formula  symmetry  functional  result
AlGaN3Sc  No. 44  MACE-MPA-0 (machine-learned potential)  unit cell volume 119.8 Å³; number of formula units Z 2; volume per atom 9.987 Å³
O2S  No. 141  r²SCAN+D3(BJ)  unit-cell volume 128.9 Å³; number of formula units Z 4
AlCrO6Sb  No. 149  r²SCAN+U  cell volume (9 atoms) 87.21 Å³
CaO2  No. 64  r2SCAN  cell volume (Z = 4) 150.6 Å³